DFT results

We ran r2SCAN+rVV10 on NaTlMgBr₄ (space group P2₁/m, no. 11) and found that its energy above hull is 76 meV/atom, its cohesive energy is 3.06 eV/atom, its density is 4.37 g/cm³ and its formation energy with spin-orbit coupling is -1.426 eV/atom.
When the (111) facet of ScIr₂Ga (space group P4/mmm, no. 123) (outermost layer ScIr₂Ga, subsurface ScIr₂Ga) is calculated with r2SCAN, the outer atoms move out from slab middle (Sc) is 0.14 Å, the outer atoms move out from slab middle (Ga) is 0.02 Å and the outer atoms move out from slab middle (Ir) is -0.13 Å.
We ran r2SCAN+rVV10 with HSE06 band edges on a cubic GaAs(110)/pyrochlore Gd₂Ti₂O₇(110) stack (remark: 4f levels left out) and found that its valence offset (film less substrate) is 2.81 eV and its conduction offset (film less substrate) is -0.375 eV.
When A15 Mo3Os (space group Pm-3n) is calculated with r2SCAN, quasi-harmonic to first order, the mean linear thermal expansion at 300 K by r2SCAN is 6.5 10⁻⁶/K, the mean linear thermal expansion from 300 to 1000 K by r2SCAN is 6.9 10⁻⁶/K, the mean Grüneisen parameter at 300 K by r2SCAN is 2.25 and the thermal pressure coefficient at 300 K by r2SCAN is 5.90 MPa/K.
When Rb₂InScS₄ (space group P2/m, no. 10) is calculated with DD-RSH-CAM+SOC, the computed smallest direct gap is 3.293 eV.
We ran r2SCAN on amorphous In57Hf24Zn12Ga7 oxide (remark: a learned potential made the glass) and found that its static dielectric constant is 17.805.
When Ti₃InN (space group Cmcm, no. 63) is calculated with r2SCAN, the rms displacement along one axis at 0 K (Ti) is 0.041 Å, the rms displacement along one axis at 0 K (In) is 0.035 Å and the rms displacement along one axis at 0 K (N) is 0.052 Å.
We ran HSE06 on ZnHfN₂ (space group P3m1, no. 156) and found that its computed band gap is 3.37 eV.
When MnSbSe₄ (space group C2/m, no. 12) is calculated with r2SCAN+rVV10, the vibrational free energy (50 K) is 26 meV/atom, the vibrational free energy (100 K) is 22 meV/atom, the vibrational free energy (200 K) is 0.0 meV/atom, the vibrational free energy (298 K) is -33 meV/atom, the vibrational free energy (600 K) is -178 meV/atom and the vibrational free energy (1000 K) is -430 meV/atom.
We ran r2SCAN on Mg₆ZrBi (space group Amm2, no. 38) and found that its colour CIELAB (L*) is 83, its colour CIELAB (a*) is 2, its colour CIELAB (b*) is -1 and its colour CIELAB (C*) is 2.
When a Be self-interstitial (Beᵢ) in Cd₂BeO₃ (space group Cmc2₁, no. 36) (defect formation energy minimized over growth conditions) is calculated with r2SCAN with HSE06 band edges (remark: further charges may be stable), the formation energy with Fermi level at valence band top (charge +2) is -1.62 eV and the formation energy with Fermi level at valence band top (charge 0) is 2.53 eV.
When ordered Mg₀.₅Hg₀.₅Se (space group P-4m2, no. 115) (evaluated at temperature T = 300 K) is calculated with r2SCAN+rVV10, the frequency below which heat is carried in 100 nm grains (50%) is 57 cm-1 and the frequency below which heat is carried in 100 nm grains (90%) is 103 cm-1.
When the (001) surface of NaCuTa2O6 (space group P42/nmc) is calculated with r2SCAN (remark: may be polar), the surface energy is 1.23 J/m².
We ran r2SCAN on V₂IrSi₂ (space group P4/mbm, no. 127) and found that its field gradient Vzz (V) is -1.85 ×10²¹ V/m², its field gradient's asymmetry (V) is 0.46, its quadrupole coupling size (V) is 2.32 MHz, its highest NQR line (V) is 0.487 MHz and its field gradient's asymmetry (Si) is 0.97.
When the Heusler Co₂FeGa(111)/trigonal SrMg₂Sb₂(0001) interface is calculated with r2SCAN+rVV10, the shortest distance across is 2.47 Å and the interface dipole is 1.01 eV.
When the (001) facet of BaGe₂ (barium digermanide) (space group Pnma, no. 62) is calculated with RPBE, the adsorption energy of whole CO2 in RPBE is -0.53 eV.
When a monoclinic As₂Se₃(010)/tetragonal InGaAs₂(100) [zincblende (110)] stack is calculated with r2SCAN+rVV10 with HSE06 band edges, the valence offset (film less substrate) is -0.91 eV and the conduction offset (film less substrate) is 0.50 eV.
We ran ωB97X on Sn2O3 (space group R-3) (+2.4% biaxial strain in the (0001) plane) and found that its computed band gap is 7.35 eV.
When CaMg₂Ag₂ (space group I4/mmm, no. 139) is calculated with r2SCAN, the shear modulus is 11.2 GPa, the Young's modulus is 31.2 GPa, the Poisson ratio is 0.39, the density is 4.35 g/cm³, the hydrostatic bulk modulus is 46.9 GPa and the universal anisotropy index is 9.4.
When Ag2AsPN4 (space group I-4) is calculated with optB88-vdW, the computed band gap is 1.02 eV.
When Pt₅AlGa (space group P4/mmm, no. 123) is calculated with PBEsol, the lowest optical phonon at the zone centre (negative if imaginary) is 63.83 cm⁻¹.
When CaMg₂BiP (space group P3m1, no. 156) is calculated with r2SCAN and r2SCAN+rVV10 (remark: signs depend on the cell's orientation), the ions' part of the Pockels coefficient (r33) is 0.86 pm/V, the ions' part of the Pockels coefficient (r51) is 0.17 pm/V, the ions' part of the Pockels coefficient (r22) is -0.21 pm/V and the ions' part of the Pockels coefficient (r13) is -0.56 pm/V.
When La₂Au₃In (space group Fmmm, no. 69) is calculated with r2SCAN, the reflectance (450 nm) is 41 %, the reflectance (550 nm) is 56 %, the reflectance (633 nm) is 58 % and the reflectance (650 nm) is 59 %.
We ran r2SCAN on Ni₄Pt₅ (space group I4/mmm, no. 139) and found that its field gradient's asymmetry (Ni) is 0.94.